Simulation summary

- GaCu3Pd4 in I4/mmm: DFT (r2SCAN) E above hull 0.0 meV atom⁻¹, cohesive energy E_c 4.21 eV/atom, total DOS at the Fermi energy 0.24 per eV per atom, band-structure Sommerfeld coefficient γ_band 4.64 mJ/(mol K²), crystal density 10.63 g/cm3
- NaCl-type BiTb: r2SCAN+rVV10 (remark: 4f levels left out) E above hull 0.0 meV atom⁻¹, total DOS at the Fermi energy 0.12 per eV per atom, band-structure Sommerfeld coefficient γ_band 0.56 mJ/(mol K²), crystal density 9.81 g/cm3, DFT+SOC formation energy -1.130 eV/atom